First-principles data

Task: estimate the DFT-PBEsol result for Ga2AlN2P [Cm].
Answer: unit cell volume 162.9 Å³, number of atoms in the cell 12 and volume per atom 13.58 Å³

Task: estimate the DFT-PBEsol result for Pt2Cd3InZn2 [I4mm].
Answer: unit-cell volume 279.5 Å³ and number of formula units Z 2

Task: estimate the DFT-r2SCAN result for double perovskite Ba2YSbO6.
Answer: conventional cell volume 600.0 Å³ and number of atoms in the cell 40

Q: What does DFT-PBEsol give for trigonal Cd2Be2STe3 [P3m1]?
A: The volume of the unit cell is 205.4 Å³ and the number of formula units Z is 1.

Q: What does DFT-r2SCAN give for W2OsIr [Pmm2]?
A: The unit cell volume is 59.76 Å³, the number of atoms in the cell is 4 and the volume per atom is 14.94 Å³.

Task: estimate the DFT-PBEsol result for trigonal InGa2PAs2 [P3m1].
Answer: volume of the conventional unit cell (Z = 1) 141.4 Å³

Task: estimate the DFT-r2SCAN result for η6-Cu5Sn4.
Answer: cell volume 943.4 Å³, number of atoms in the cell 54 and volume per atom 17.47 Å³

Task: estimate the DFT-PBE result for defect chalcopyrite ZnGa2Se4 [I-4].
Answer: cell volume 350.9 Å³, number of atoms in the cell 14 and volume per atom 25.07 Å³

Task: estimate the DFT-PBEsol result for rhombohedral CsLuS2 [R-3m].
Answer: cell volume (hexagonal axes) 320.6 Å³, number of atoms in the cell 12 and volume per atom 26.72 Å³

Q: What does DFT-PBEsol give for monoclinic MgCdZn2Te3Se [Cm]?
A: The cell volume is 465.6 Å³ and the number of formula units Z is 2.

Q: What does DFT-r2SCAN give for HP3-silicon disulfide?
A: The cell volume V (Z = 4) is 267.3 Å³.

Task: estimate the SevenNet-l3i5+D3(BJ) (machine-learned potential) result for trigonal RbLiSnBr6 [P312].
Answer: cell volume (9 atoms) 302.5 Å³